First-principles data

[r2SCAN] triclinic Cl3NYb2 [P-1]: magnetisation = 0.085 T
[r2SCAN] MnCr2GeS6 [R3]: magnetisation = 0.066 T